| crystal | space group | functional | electron effective mass mn* (density of states) [mₑ] | electron effective density of states (Nc) at 300 K [per cm³] | energy separation to the next conduction band of the same spin [eV] | opposite-spin CB edge relative to the overall CB minimum [eV] | mh* [mₑ] | valence-band density-of-states effective mass [mₑ] |
|---|---|---|---|---|---|---|---|---|
| Rb2KMnH6 | Fm-3m | r2SCAN | 0.96 | 2.3e+19 | 0.51 | 0.16 | 17 | 16 |